tetragonal Al$_2$InNi$_9$ (P4/mmm, no. 123)
functional: r²SCAN
remark: metallic, and in good metals electrons carry most of the heat
bulk over shear modulus: 2.13
longitudinal sound speed: 6.10 km/s
transverse sound speed: 3.28 km/s
mean sound speed: 3.66 km/s
Debye temperature: 482 K
minimum lattice thermal conductivity: 1.4 W/(m K)

orthorhombic Ca$_3$Ge$_2$La (Pmc2$_1$, no. 26)
functional: r²SCAN
remark: metallic, and in good metals electrons carry most of the heat
bulk over shear modulus: 1.80
longitudinal sound speed: 4.33 km/s
transverse sound speed: 2.45 km/s
mean sound speed: 2.72 km/s
Debye temperature: 265 K
minimum lattice thermal conductivity: 0.55 W/(m K)